DFT-HSE06 run on Ag2 F6 La1 (#12) finished: computed gap of one spin = 5.18 eV
DFT-HSE06 run on Li2 O13 V6 (#12) finished: computed gap of one spin = 4.15 eV
DFT-HSE06 run on Al1 F6 Sr1 (#166) finished: computed gap of one spin = 10.78 eV
DFT-HSE06 run on Sr3LaMn4O12 (P-42m) finished: computed gap of one spin = 3.46 eV
DFT-HSE06 run on Al1 I6 K2 O18 (#148) finished: computed gap of one spin = 4.77 eV
DFT-HSE06 run on B6 Ba7 In1 O18 (#148) finished: computed gap of one spin = 5.88 eV
DFT-HSE06 run on Ag4Cu2F9 (C2/c) finished: computed gap of one spin = 3.33 eV
DFT-HSE06 run on C2 Na1 O6 Rb2 (#166) finished: computed gap of one spin = 7.23 eV